CaMg$_6$ZnO$_8$ in P4/mmm; DFT (r2SCAN); √⟨u²⟩ per Cartesian component for Ca at 298 K: 0.057 Å; √⟨u²⟩ per Cartesian component for Mg at 298 K: 0.070 Å; √⟨u²⟩ per Cartesian component for Zn at 298 K: 0.069 Å; √⟨u²⟩ per Cartesian component for O at 298 K: 0.070 Å
CaMo2O4 in Pmmn; r2SCAN+U; √⟨u²⟩ per Cartesian component for Ca at 298 K: 0.083 Å; √⟨u²⟩ per Cartesian component for Mo at 298 K: 0.066 Å; √⟨u²⟩ per Cartesian component for O at 298 K: 0.079 Å
K$_3$O(NO$_2$) in I4cm; DFT (r2SCAN); √⟨u²⟩ per Cartesian component for K at 298 K: 0.163 Å; √⟨u²⟩ per Cartesian component for N at 298 K: 0.183 Å; √⟨u²⟩ per Cartesian component for O at 298 K: 0.174 Å
monoclinic Gd2O3 in C2/m; DFT (r2SCAN); √⟨u²⟩ per Cartesian component for Gd at 298 K: 0.071 Å; √⟨u²⟩ per Cartesian component for O at 298 K: 0.089 Å
FeVF$_6$ in R$\bar{3}$; r2SCAN+U; √⟨u²⟩ per Cartesian component for Fe at 298 K: 0.078 Å; √⟨u²⟩ per Cartesian component for V at 298 K: 0.075 Å; √⟨u²⟩ per Cartesian component for F at 298 K: 0.109 Å
SrMgZnF$_6$ in P$\bar{3}$1c; DFT (r2SCAN); √⟨u²⟩ per Cartesian component for Sr at 298 K: 0.098 Å; √⟨u²⟩ per Cartesian component for Mg at 298 K: 0.096 Å; √⟨u²⟩ per Cartesian component for Zn at 298 K: 0.096 Å; √⟨u²⟩ per Cartesian component for F at 298 K: 0.124 Å
Ca6HfO8 in Fm-3m; DFT (r2SCAN); √⟨u²⟩ per Cartesian component for Ca at 298 K: 0.075 Å; √⟨u²⟩ per Cartesian component for Hf at 298 K: 0.057 Å; √⟨u²⟩ per Cartesian component for O at 298 K: 0.075 Å
Sr2PbO4 in Pbam; DFT (r2SCAN); √⟨u²⟩ per Cartesian component for Sr at 298 K: 0.080 Å; √⟨u²⟩ per Cartesian component for Pb at 298 K: 0.068 Å; √⟨u²⟩ per Cartesian component for O at 298 K: 0.086 Å
orpiment (As$_2$S$_3$); r2SCAN+rVV10; √⟨u²⟩ per Cartesian component for As at 298 K: 0.125 Å; √⟨u²⟩ per Cartesian component for S at 298 K: 0.134 Å
RuB in Immm; DFT (r2SCAN); √⟨u²⟩ per Cartesian component for Ru at 298 K: 0.048 Å; √⟨u²⟩ per Cartesian component for B at 298 K: 0.066 Å
LaSiO3F in P-62c; DFT (r2SCAN); √⟨u²⟩ per Cartesian component for La at 298 K: 0.077 Å; √⟨u²⟩ per Cartesian component for Si at 298 K: 0.068 Å; √⟨u²⟩ per Cartesian component for O at 298 K: 0.094 Å; √⟨u²⟩ per Cartesian component for F at 298 K: 0.100 Å
V6Si5 in Ibam; DFT (r2SCAN); √⟨u²⟩ per Cartesian component for V at 298 K: 0.060 Å; √⟨u²⟩ per Cartesian component for Si at 298 K: 0.064 Å